r²SCAN gives LaPtSbO₆ [#149] a maximum e33 over all directions of 0.33 C/m², a maximum longitudinal piezoelectric coefficient d33* of 3.7 pC/N, a largest shear piezoelectric modulus d of 8.1 pC/N, an absolute value of the hydrostatic piezoelectric charge coefficient of 0.0 pC/N, a maximum longitudinal g coefficient of 29.8 mV m/N and a maximum thickness-mode electromechanical coupling coefficient k_t² of 0.3 %.
r2SCAN+rVV10 and r2SCAN gives AlPSe₃S [#1] a maximum e33 over all directions of 0.13 C/m², a maximum longitudinal piezoelectric coefficient d33* of 3.1 pC/N, a largest shear piezoelectric modulus d of 10.5 pC/N, an absolute value of the hydrostatic piezoelectric charge coefficient of 2.0 pC/N, a maximum longitudinal g coefficient of 44.3 mV m/N and a maximum thickness-mode electromechanical coupling coefficient k_t² of 0.3 %.